{"formula": "CuFO2", "sg": "Pmn21", "xc": "r²SCAN", "principal EFG component V_zz at the Cu site [×10²¹ V/m²]": 2.82, "asymmetry parameter of the electric field gradient at Cu": 0.35, "magnitude of the Cu quadrupole coupling constant [MHz]": 15.0, "maximum copper nuclear quadrupole resonance (NQR) frequency [MHz]": 7.66, "principal EFG component V_zz at the F site [×10²¹ V/m²]": -10.1, "asymmetry parameter of the electric field gradient at F": 0.79}
{"formula": "Cu4Ga2MgSc", "sg": "P4/mmm", "xc": "r²SCAN", "bulk elastic modulus [GPa]": 111}
{"formula": "LaHBrI", "sg": "R3m", "xc": "rVV10", "m_e* [mₑ]": 1.39}
{"formula": "Cu2Te3Y", "sg": "C2/m", "xc": "r2SCAN+rVV10", "Y 4d orbital occupancy per atom": 2.1, "Cu 3d orbital occupancy per atom": 9.8, "normalized first moment of the occupied Cu 3d projected density of states about E_F [eV]": -2.48, "Te 5s orbital occupancy per atom": 1.8, "normalized first moment of the occupied Te 5s projected density of states about E_F [eV]": -10.99, "Te 5p orbital occupancy per atom": 4.5}
{"formula": "InN5Sc3Y", "sg": "Imm2", "xc": "evGW0@PBEsol", "theoretical VBM–CBM gap [eV]": 1.5}
{"formula": "K4HfS4", "sg": "P-1", "xc": "r2SCAN+rVV10 shifted to the HSE06 gap", "direct absorption onset at α = 1 μm⁻¹ [eV]": 4.47, "theoretical absorption onset relative to the band gap [eV]": 0.35, "direct absorption onset at α = 10 μm⁻¹ [eV]": 4.61, "absorption coefficient at 589 nm from direct transitions [per μm]": 0.00, "ideal solar cell efficiency for a 0.5 μm thick absorber with direct absorption only [%]": 0.0}
{"formula": "BaNb4O6", "sg": "P4/mmm", "xc": "r²SCAN", "mean Bader charge on barium atoms [e]": 1.61, "mean Bader charge on niobium atoms [e]": 1.58, "mean Bader charge on oxygen atoms [e]": -1.32}
{"formula": "Cu4La3Pd4", "sg": "Immm", "case": "+1.5% uniaxial strain along [100]", "xc": "BEEF-vdW", "mean density of states in a window of roughly ±0.4 eV centred on E_F [states/eV per atom]": 0.462}